{"compound": "Al", "method": "AM05", "unit-cell volume (4 atoms) [Å³]": 64.32, "volume per atom [Å³]": 16.08}
{"compound": "ScMn2Co4Ga", "space_group": "P4/mmm", "method": "revTPSS", "unit cell volume (8 atoms) [Å³]": 95.68}